First-principles data

C13H9NO5 [P-1] / r2SCAN+rVV10 shifted to the HSE06 gap / refractive index in the long-wavelength limit 1.82 / high-frequency dielectric constant 3.31 / optical constant n at 589 nm 1.89 / optical anisotropy Δn in the long-wavelength limit 0.533 / birefringence (λ = 589 nm) 0.642 / Abbe number (ν_d) 14
C12H22CdN4O14 [P-1] / r2SCAN+rVV10 shifted to the HSE06 gap / refractive index in the long-wavelength limit 1.68 / high-frequency dielectric constant 2.81 / optical constant n at 589 nm 1.71 / optical anisotropy Δn in the long-wavelength limit 0.321 / birefringence (λ = 589 nm) 0.364 / Abbe number (ν_d) 26
RhYO3 [C2/c] / r2SCAN shifted to the HSE06 gap / refractive index in the long-wavelength limit 2.60 / high-frequency dielectric constant 6.77 / optical constant n at 589 nm 2.86 / optical anisotropy Δn in the long-wavelength limit 0.066 / birefringence (λ = 589 nm) 0.088 / photon energy at which the direct absorption coefficient reaches 1 μm⁻¹ 2.67 eV
ordered Ba0.8Sr0.2Br2 [I4/m] / r2SCAN+rVV10 shifted to the HSE06 gap / refractive index in the long-wavelength limit 1.79 / high-frequency dielectric constant 3.19 / optical constant n at 589 nm 1.82 / optical anisotropy Δn in the long-wavelength limit 0.001 / birefringence (λ = 589 nm) 0.001 / Abbe number (ν_d) 36
Er5C2Br9 [P21/c] / r2SCAN+rVV10 shifted to the HSE06 gap / refractive index in the long-wavelength limit 2.19 / high-frequency dielectric constant 4.81 / optical constant n at 589 nm 2.24 / optical anisotropy Δn in the long-wavelength limit 0.072 / birefringence (λ = 589 nm) 0.132 / photon energy at which the direct absorption coefficient reaches 1 μm⁻¹ 1.88 eV
RbGdTeSe [R3m] / r2SCAN+rVV10 shifted to the HSE06 gap / refractive index in the long-wavelength limit 2.41 / high-frequency dielectric constant 5.81 / optical constant n at 589 nm 2.68 / optical anisotropy Δn in the long-wavelength limit 0.150 / birefringence (λ = 589 nm) 0.300 / photon energy at which the direct absorption coefficient reaches 1 μm⁻¹ 2.44 eV
Ac2AsH2I [P-3m1] / r2SCAN shifted to the HSE06 gap / refractive index in the long-wavelength limit 2.66 / high-frequency dielectric constant 7.09 / optical constant n at 589 nm 2.98 / optical anisotropy Δn in the long-wavelength limit 0.005 / birefringence (λ = 589 nm) 0.026 / photon energy at which the direct absorption coefficient reaches 1 μm⁻¹ 2.51 eV
MgCuFrSe2 [Cmme] / r2SCAN+rVV10 shifted to the HSE06 gap / refractive index in the long-wavelength limit 2.13 / high-frequency dielectric constant 4.55 / optical constant n at 589 nm 2.22 / optical anisotropy Δn in the long-wavelength limit 0.044 / birefringence (λ = 589 nm) 0.054 / Abbe number (ν_d) 17
Ba2AgBiO6 [C2/m] / r2SCAN shifted to the HSE06 gap / refractive index in the long-wavelength limit 2.55 / high-frequency dielectric constant 6.52 / optical constant n at 589 nm 3.21 / optical anisotropy Δn in the long-wavelength limit 0.394 / birefringence (λ = 589 nm) 0.606 / photon energy at which the direct absorption coefficient reaches 1 μm⁻¹ 2.04 eV
MnYBaS4 [P-1] / r2SCAN shifted to the HSE06 gap / refractive index in the long-wavelength limit 2.60 / high-frequency dielectric constant 6.76 / optical constant n at 589 nm 3.04 / optical anisotropy Δn in the long-wavelength limit 0.331 / birefringence (λ = 589 nm) 1.111 / photon energy at which the direct absorption coefficient reaches 1 μm⁻¹ 1.34 eV
HgYNa2F8 [P-1] / r2SCAN shifted to the HSE06 gap / refractive index in the long-wavelength limit 1.68 / high-frequency dielectric constant 2.83 / optical constant n at 589 nm 1.87 / optical anisotropy Δn in the long-wavelength limit 0.324 / birefringence (λ = 589 nm) 0.561 / photon energy at which the direct absorption coefficient reaches 1 μm⁻¹ 2.23 eV
C6H18Cl2N6Pt [P2_1/c] / r2SCAN+rVV10 shifted to the HSE06 gap / refractive index in the long-wavelength limit 1.73 / high-frequency dielectric constant 2.99 / optical constant n at 589 nm 1.76 / optical anisotropy Δn in the long-wavelength limit 0.082 / birefringence (λ = 589 nm) 0.088 / Abbe number (ν_d) 39